Simulation summary

We ran r2SCAN + spin-orbit coupling on hole-type charge carriers in antifluorite potassium chloroplatinate and found that its Seebeck coefficient at 900 K (doping 1e+18 per cm³) is 796 μV/K, its Seebeck coefficient at 900 K (doping 1e+19 per cm³) is 598 μV/K, its Seebeck coefficient at 900 K (doping 1e+20 per cm³) is 399 μV/K and its Seebeck coefficient at 900 K (doping 1e+21 per cm³) is 198 μV/K.

We ran r2SCAN+rVV10 on the (1̄11) surface plane of C₁₃H₁₃AgN₄O₃S in P1̄, triclinic (a half layer of H termination above CH) and found that its tensile surface stress averaged over directions is 0.0 N/m.

We ran r2SCAN with HSE06 band edges on Ge on As's site in SrCuAs in P63/mmc (in the growth that favours it most) (remark: further charges may be stable) and found that its formation energy with Fermi level in mid gap is -0.08 eV.

When CdSn2Se2Te in P3m1 (-3% biaxial strain in the (0001) plane) is calculated with r²SCAN, the lowest optical phonon at the zone centre (negative if imaginary) is 51.79 cm⁻¹.

We ran r²SCAN on GaRuO₄ in P2/c, monoclinic and found that its magnetic moment is 0.00 μB per atom.

When D022 zirconium trialuminide in I4/mmm, tetragonal is calculated with r²SCAN, the absorption of a small sphere in water (400 to 700 nm) is 8.3 μm²/μm³ and the absorption of a small sphere in water (700 to 1350 nm) is 5.9 μm²/μm³.

We ran LDA on C12H24N2S2 in P-1 (at 4.5 GPa) and found that its electron effective mass is 2.63 electron masses.

When Ca2Mo3O8 in P-1 is calculated with r2SCAN+U, the Curie temperature is 35 K, the mean field temperature is 247 K, the Curie Weiss temperature is -111 K and the magnon bandwidth is 93 meV.

When the (031) surface plane of BPH₄ in Amm2, orthorhombic is calculated with r2SCAN+rVV10, the surface energy is 0.17 J/m².

We ran rVV10 on a sheet of Hf2TaS3Te3 in Cm (1 layer) and found that its cleavage energy is 0.38 J/m².

We ran r²SCAN on α-iron tetraphosphide in P2₁/c, monoclinic and found that its lattice thermal conductivity along a at 300 K by the Boltzmann equation in r2SCAN is 37.60 W/(m K), its lattice thermal conductivity along b at 300 K by the Boltzmann equation in r2SCAN is 29.56 W/(m K), its lattice thermal conductivity along c at 300 K by the Boltzmann equation in r2SCAN is 35.80 W/(m K), its free path beyond which half of the heat is carried at 300 K by the Boltzmann equation in r2SCAN is 101.8 nm, its mean lattice thermal conductivity with one isotope of each element at 300 K by the Boltzmann equation in r2SCAN is 34.63 W/(m K) and its share of the heat-carrying phonons' scattering that is by four-phonon collisions at 300 K by the Boltzmann equation in r2SCAN is 2.7 %.

When the (110) surface of Mo3Ni3N in Fd-3m is calculated with r2SCAN+rVV10, the surface energy is 3.07 J/m².

When InAs(110) covered by ScAlN₂(110) [wurtzite (10-10)] is calculated with r2SCAN+rVV10, the work of separation is 0.83 J/m², the shortest distance across is 1.98 Å and the interface dipole is -1.95 eV.

When LaBi₃Ni₄O₁₂ in P1, triclinic is calculated with r2SCAN+U, the computed band gap is 0.94 eV.

When Sr2Pb2GdCu3O8 in P4/mmm is calculated with r2SCAN+U, the energy above hull is 13 meV/atom, the density is 7.65 g/cm³ and the formation energy with spin-orbit coupling is -1.934 eV/atom.

When epsilon-Ag₃Sn is calculated with r²SCAN, the resistivity rise at 300 K is 0.34 % per K, the resistivity at 77 K is 2.1 μΩ cm, the resistivity of 8nm wire along best of three axes at 300 K is 20 μΩ cm, the current weighted mean free path at 300 K is 14 nm, the Drude lifetime at 300 K is 12 fs and the electronic thermal conductivity by Wiedemann Franz at 300 K is 76 W/(m K).

We ran r2SCAN+rVV10 on LiUPuS₄ in Imma, orthorhombic and found that its energy above hull is 90 meV/atom, its cohesive energy is 5.17 eV/atom, its density is 5.64 g/cm³ and its formation energy with spin-orbit coupling is -1.795 eV/atom.

We ran G0W0@r2SCAN, with spin-orbit coupling where it matters, at 300 K on lithium hafnate (Li₂HfO₃) in Cmmm, orthorhombic and found that its density-of-states mass of the holes by G0W0 is 3.46 mₑ.

We ran PBEsol on TaMoW₃ in I4mm, tetragonal and found that its lowest optical phonon at the zone centre (negative if imaginary) is 105.1 cm⁻¹, its resistivity from phonons at 300 K (in the basal plane) is 4.096 μΩ cm, its resistivity from phonons at 300 K (along c) is 4.824 μΩ cm, its electron-phonon coupling constant λ is 0.163 and its electrons' mean free path at 300 K is 28.78 nm.

We ran r2SCAN+rVV10 on HfGe₄Bi₅ in Pm, monoclinic and found that its density is 9.06 g/cm³, its energy above competing phases is 101 meV/atom, its cohesive energy is 3.62 eV/atom and its states at Fermi level is 0.27 per eV per atom.

When Nb₅Ni in Cmmm, orthorhombic is calculated with MACE-MPA-0 (machine-learned potential), the lowest optical phonon at the zone centre (negative if imaginary) is 90.47 cm⁻¹.

When UIr2Ge2 in I4/mmm (+2% biaxial strain in the (001) plane) is calculated with PBEsol (remark: not the ground state), the strain normal to the (001) plane is -1.577 %.

We ran r2SCAN with HSE06 band edges on interstitial Si in CuSi2P3 in Cc (in the growth that favours it most) (remark: further charges may be stable) and found that its formation energy with Fermi level at valence band top (charge +2) is 2.63 eV, its formation energy with Fermi level at valence band top (charge +1) is 3.32 eV and its formation energy with Fermi level at valence band top (charge 0) is 4.09 eV.

We ran r2SCAN+rVV10 on AlNbO₄(201̄) covered by Nb₃Si₂(111) (remark: this method failed a lab check: work of separation) and found that its work of separation is 1.78 J/m².